DFT results

formula, symmetry, theory, result
CsRbAgSbCl₆, F4̄3m, MACE-MPA-0 (machine-learned potential), unit cell volume (40 atoms) 1277 Å³; volume per atom 31.94 Å³
In₂TlAl₂Sb₅, Imm2, LDA, unit cell volume 639.3 Å³; number of atoms in the cell 20; volume per atom 31.96 Å³
Y3TiCd5Si6, P31m, PBEsol, unit cell volume (15 atoms) 321.8 Å³
Sc8AsPBi6, Immm, r2SCAN, unit cell volume 806.4 Å³; number of atoms in the cell 32
AlVO₄, Fd3̄m, r2SCAN, unit cell volume (48 atoms) 523.7 Å³; volume per atom 10.91 Å³
RbLiZnS₂, C2/c, PET-OMat-S (machine-learned potential), unit cell volume 458.0 Å³; number of atoms in the cell 20; volume per atom 22.90 Å³
RhPdAs, P4/nmm, SCAN+rVV10, unit cell volume 91.10 Å³; number of formula units Z 2
U₂SbN₂, I4/mmm, PBEsol, unit cell volume (Z = 2) 176.4 Å³; volume per atom 17.64 Å³
LaMg₂N₂, P3̄m1, r2SCAN, unit cell volume 71.25 Å³; number of formula units Z 1
Sr2AuAs, Fm-3m, r2SCAN, unit cell volume 440.6 Å³; number of formula units Z 4
As, P42/mnm, rev-vdW-DF2, unit cell volume (4 atoms) 89.67 Å³
TbAuO₂, R3̄m, r2SCAN, "unit cell volume (hexagonal axes, Z = 3) 200.8 Å³"
PdNi₂Cu₂In, P3m1, r²SCAN-L, unit cell volume 80.45 Å³; number of atoms in the cell 6; volume per atom 13.41 Å³
cuprite-type Ag2O, Pn-3m, LDA, unit cell volume (6 atoms) 99.70 Å³
InAl₅As₃P₃, P3m1, HISS, unit cell volume 266.9 Å³; number of formula units Z 1
Ge, -, r2SCAN, unit cell volume 182.7 Å³; number of atoms in the cell 8